SevenNet-0 (machine-learned potential) gives Sc2BAlN4 in P3m1 a unit cell volume (Z = 1) of 91.80 Å³. r²SCAN gives Ag2In2Se3S in C2 a unit cell volume of 433.8 Å³, a number of formula units Z of 2 and a volume per atom of 27.11 Å³. rev-vdW-DF2 predicts that Nb4CrOsB4 in P4/m has a unit cell volume of 116.2 Å³ and a number of atoms in the cell of 10. r²SCAN+D4 gives Hf5TiTe4 in Cmmm a unit cell volume of 496.6 Å³, a number of formula units Z of 2 and a volume per atom of 24.83 Å³. GGA-PBEsol gives Ca4La4Sb3As in Amm2 a unit cell volume (24 atoms) of 711.5 Å³ and a volume per atom of 29.65 Å³. r²SCAN predicts that CoGeS3 in P42/mcm has a unit cell volume (Z = 4) of 431.6 Å³. HSE gives Na2CuO2 in Cmc2_1 a unit cell volume of 244.8 Å³ and a number of atoms in the cell of 20. r²SCAN predicts that EuRu2Ge2 in Fddd has a unit cell volume (Z = 8) of 795.6 Å³. r²SCAN predicts that Ca4Pd in I4/mmm has a unit cell volume (Z = 2) of 365.5 Å³ and a volume per atom of 36.55 Å³. PET-OMat-S (machine-learned potential) predicts that KSc2I6 in P-31m has a unit cell volume of 397.7 Å³, a number of atoms in the cell of 9 and a volume per atom of 44.19 Å³. r²SCAN gives Co3NiPtCu in C2 a unit cell volume (Z = 2) of 141.6 Å³. GGA-PBEsol gives CsCl-type CoFe a unit cell volume of 22.00 Å³ and a number of atoms in the cell of 2. PET-OMat-S (machine-learned potential) gives NbAu3 in P4/nmm a unit cell volume of 145.4 Å³ and a number of atoms in the cell of 8. DFT-LDA predicts that AuBiPI in R3m has a unit cell volume (hexagonal axes, Z = 3) of 318.4 Å³. GGA-PBEsol predicts that La4Ti3O12 in R-3 has a unit cell volume (hexagonal axes, 57 atoms) of 687.4 Å³. r²SCAN+rVV10 gives CsYAuTe3 in Cmcm a unit cell volume (Z = 4) of 833.3 Å³. PET-OMat-S (machine-learned potential) predicts that Pt4Ni3PdAu4Ga4 in I4mm has a unit cell volume of 477.1 Å³, a number of atoms in the cell of 32 and a volume per atom of 14.91 Å³. HSE06+D3 predicts that Er3Cu3Sb4 in I-43d has a unit cell volume (40 atoms) of 804.8 Å³. r²SCAN predicts that BaSrPtAu in P3m1 has a unit cell volume of 123.2 Å³ and a number of formula units Z of 1. r²SCAN predicts that Sc5Pt4Ge6 in Immm has a unit cell volume (30 atoms) of 525.3 Å³. GGA-PBE predicts that Y2Ta3C5 in R-3m has a unit cell volume (hexagonal axes) of 382.5 Å³, a number of formula units Z of 3 and a volume per atom of 12.75 Å³. r²SCAN predicts that BaSrSn4O6 in Amm2 has a unit cell volume of 475.1 Å³ and a number of atoms in the cell of 24. r²SCAN gives Ac2Fe3Si4 in Cmcm a unit cell volume of 689.4 Å³, a number of atoms in the cell of 36 and a volume per atom of 19.15 Å³. PET-MAD-S 1.6+D3(BJ) (machine-learned potential) predicts that HfSnS2Se2 in P3m1 has a unit cell volume of 146.5 Å³ and a number of formula units Z of 1. HSE06+D3 predicts that YTiO2N in P2_12_12_1 has a unit cell volume (Z = 4) of 220.8 Å³ and a volume per atom of 11.04 Å³. r²SCAN predicts that Ba3CaMg in Pm-3m has a unit cell volume (15 atoms) of 777.4 Å³. r²SCAN predicts that LaSb2O4Cl in P4/mmm has a unit cell volume (Z = 1) of 134.0 Å³. r²SCAN+rVV10 predicts that NaBe4P3 in P4/mmm has a unit cell volume (8 atoms) of 116.6 Å³ and a volume per atom of 14.57 Å³. r²SCANh predicts that Y17InIr6O36 in P1 has a unit cell volume of 815.4 Å³, a number of atoms in the cell of 60 and a volume per atom of 13.59 Å³. rev-vdW-DF2 gives Th2Rh2Cd in P4/mbm a unit cell volume of 225.4 Å³ and a number of formula units Z of 2. HSE gives CsCl-type LuPd a unit cell volume (Z = 1) of 40.78 Å³. r²SCAN+rVV10 predicts that Se8S in C2 has a unit cell volume of 478.6 Å³ and a number of atoms in the cell of 18.